{"compound": "V₂Co₉Pd", "space_group": "P4/mmm, tetragonal", "method": "r2SCAN meta-GGA", "distance to the convex hull [meV atom⁻¹]": 109, "E_coh per atom [eV atom⁻¹]": 4.63, "N(E_F) [per eV per atom]": 0.88, "bare electronic specific heat coefficient γ [mJ/(mol K²)]": 24.7, "ρ [g cm⁻³]": 8.98}
{"compound": "Ta5VIrSb", "space_group": "Pmm2", "method": "PBEsol+DMFT", "electronic specific heat coefficient [mJ/(mol K²)]": 17.080}
{"compound": "amorphous silicon (density 2.262 g/cm³)", "method": "r²SCAN+rVV10", "remark": "a learned potential made the glass", "vibrational contribution to the entropy at 300 K [k_B per atom]": 2.49, "zero-point energy (ZPE) [meV atom⁻¹]": 58.1}
{"compound": "CoGa2O4", "space_group": "Imma", "method": "r²SCAN+U", "heat capacity C_v at 50 K [J/(mol K)]": 12.6, "heat capacity C_v at 100 K [J/(mol K)]": 45.5, "heat capacity C_v at 200 K [J/(mol K)]": 101.5, "heat capacity C_v at 298 K [J/(mol K)]": 131.6, "heat capacity C_v at 600 K [J/(mol K)]": 161.7, "heat capacity C_v at 1000 K [J/(mol K)]": 169.4}
{"compound": "Sn₂PO₄", "space_group": "C2, monoclinic", "method": "r²SCAN+rVV10", "distance to the convex hull [meV atom⁻¹]": 98, "E_coh per atom [eV atom⁻¹]": 4.91, "N(E_F) [per eV per atom]": 0.07, "bare electronic specific heat coefficient γ [mJ/(mol K²)]": 1.12, "ρ [g cm⁻³]": 4.39, "SOC-corrected formation energy [eV atom⁻¹]": -1.780}
{"compound": "Sc₃Cu₂", "space_group": "P4/mmm, tetragonal", "method": "r2SCAN meta-GGA", "distance to the convex hull [meV atom⁻¹]": 33, "E_coh per atom [eV atom⁻¹]": 4.17, "N(E_F) [per eV per atom]": 0.69, "bare electronic specific heat coefficient γ [mJ/(mol K²)]": 8.15, "ρ [g cm⁻³]": 4.67}
{"compound": "HfTiN₂", "space_group": "P-3m1, trigonal", "method": "PBEsol+DMFT", "electronic specific heat coefficient [mJ/(mol K²)]": 3.468}
{"compound": "CaTi₂Cu₃", "space_group": "P4/mmm, tetragonal", "system": "lattice parameters set to CaTi₂Ir₃ values", "method": "PBEsol+DMFT", "electronic specific heat coefficient [mJ/(mol K²)]": 28.170}
{"compound": "Y3RhZn2", "space_group": "P4/mmm", "method": "PBEsol+DMFT", "electronic specific heat coefficient [mJ/(mol K²)]": 9.354}
{"compound": "amorphous germanium-arsenic-selenium (21 at.% Ge, 9 at.% As and 70 at.% Se)", "method": "r²SCAN+rVV10", "remark": "a learned potential made the glass", "vibrational contribution to the entropy at 300 K [k_B per atom]": 4.88, "zero-point energy (ZPE) [meV atom⁻¹]": 28.0}
{"compound": "Ta₂MoS₆", "space_group": "C2/m, monoclinic", "method": "r²SCAN+rVV10", "distance to the convex hull [meV atom⁻¹]": 63, "E_coh per atom [eV atom⁻¹]": 5.65, "N(E_F) [per eV per atom]": 0.26, "bare electronic specific heat coefficient γ [mJ/(mol K²)]": 5.40, "ρ [g cm⁻³]": 6.12, "SOC-corrected formation energy [eV atom⁻¹]": -1.072}
{"compound": "BiCu2Se3", "space_group": "C2/m", "method": "r²SCAN+rVV10", "distance to the convex hull [meV atom⁻¹]": 100, "E_coh per atom [eV atom⁻¹]": 3.34, "N(E_F) [per eV per atom]": 0.68, "bare electronic specific heat coefficient γ [mJ/(mol K²)]": 9.60, "ρ [g cm⁻³]": 6.85, "SOC-corrected formation energy [eV atom⁻¹]": -0.152}